Calculated properties

At the r²SCAN level, tetragonal CaNi₂Ga₂ (space group I4/mmm) shows an energy above the convex hull of 52 meV/atom, an energy of cohesion of 3.86 eV atom⁻¹, a density of states at the Fermi energy of 0.48 per eV per atom, a Sommerfeld constant without mass enhancement of 5.60 mJ/(mol K²) and a theoretical density of 5.96 g/cm3.

At the r2SCAN, harmonic, at constant volume level, MoSi2-type Ti₂Pd shows a constant-volume heat capacity at 298 K (r2SCAN, harmonic approximation) of 69.3 J/(mol K).

At the r²SCAN level, SrHf4(AsO4)6 (space group R-3) shows a vibrational entropy at 50 K of 80 J/(mol K), a vibrational entropy at 100 K of 224 J/(mol K), a vibrational entropy at 200 K of 508 J/(mol K), a vibrational entropy at 298 K of 738 J/(mol K), a vibrational entropy at 600 K of 1242 J/(mol K) and a vibrational entropy at 1000 K of 1659 J/(mol K).

At the r²SCAN level, orthorhombic ordered RhSb₀.₅As₀.₅ (space group Pmn2₁) shows an energy above the convex hull of 35 meV/atom, an energy of cohesion of 4.58 eV atom⁻¹, a density of states at the Fermi energy of 0.39 per eV per atom, a Sommerfeld constant without mass enhancement of 1.82 mJ/(mol K²), a theoretical density of 9.77 g/cm3 and a formation energy E_f calculated with spin–orbit coupling (SOC) of -0.497 eV atom⁻¹.

According to r2SCAN+U, cubic LaMn₃Cr₄O₁₂ (space group Im3̄) has a heat capacity at constant volume (50 K) of 34 J/(mol K), a heat capacity at constant volume (100 K) of 120 J/(mol K), a heat capacity at constant volume (200 K) of 276 J/(mol K), a heat capacity at constant volume (298 K) of 366 J/(mol K), a heat capacity at constant volume (600 K) of 458 J/(mol K) and a heat capacity at constant volume (1000 K) of 484 J/(mol K).

According to PET-OMAD-S (machine-learned potential), HfSnSe (space group P4/nmm) has a third-law entropy at 298.15 K of 116.10 J/(mol K).

According to r2SCAN+rVV10, monoclinic KCe₃S₆ (space group P2₁/m) has an energy above the convex hull of 41 meV/atom, an energy of cohesion of 5.32 eV atom⁻¹, a density of states at the Fermi energy of 1.04 per eV per atom, a Sommerfeld constant without mass enhancement of 24.5 mJ/(mol K²) and a theoretical density of 4.16 g/cm3.

According to r²SCAN, tetragonal LaCuAl₆ (space group P4/mmm) has an energy above the convex hull of 10 meV/atom, an energy of cohesion of 3.99 eV atom⁻¹, a density of states at the Fermi energy of 0.25 per eV per atom, a Sommerfeld constant without mass enhancement of 4.64 mJ/(mol K²) and a theoretical density of 3.94 g/cm3.